Simulation summary

We ran r²SCAN+D4 on AgCu2Al4 (Fmm2) and found that its conventional cell volume is 404.7 Å³, its number of atoms in the cell is 28 and its volume per atom is 14.45 Å³.
We ran PBE on GaAlN2 (P4/mmm) and found that its unit cell volume is 36.46 Å³, its number of formula units Z is 1 and its volume per atom is 9.115 Å³.
We ran CHGNet 0.3.0 (machine-learned potential) on rock salt zirconium nitride and found that its volume of the unit cell is 98.28 Å³, its number of formula units Z is 4 and its volume per atom is 12.28 Å³.
When Cd3 Hg1 S1 Se3 (No. 156) is calculated with Stillinger-Weber (force field), the unit-cell volume is 216.1 Å³ and the number of formula units Z is 1.
When Br3 I1 Np4 O4 (No. 107) is calculated with rev-vdW-DF2, the unit-cell volume is 511.7 Å³ and the number of formula units Z is 2.
When Cl6 Nb1 Tl1 (No. 148) is calculated with r²SCAN+rVV10, the conventional cell volume (hexagonal axes) is 622.8 Å³ and the number of formula units Z is 3.
When Al3 As2 P1 (No. 156) is calculated with GFN1-xTB (tight binding), the unit cell volume is 129.1 Å³, the number of atoms in the cell is 6 and the volume per atom is 21.52 Å³.
When Ga1 In2 S1 Te2 (No. 99) is calculated with vdW-DF-C09, the unit cell volume is 171.3 Å³ and the number of atoms in the cell is 6.
We ran HISS on diamond cubic tin and found that its cell volume V (8 atoms) is 275.8 Å³.
When Ge1 Hf1 N8 Si4 (No. 82) is calculated with MACE-MPA-0 (machine-learned potential), the cell volume (28 atoms) is 307.6 Å³.
When Nb2 P3 (No. 12) is calculated with r²SCAN, the conventional cell volume (Z = 4) is 355.6 Å³.
When CdZn3Se3Te (Pmm2) is calculated with r²SCAN-L, the cell volume V is 206.8 Å³ and the number of formula units Z is 1.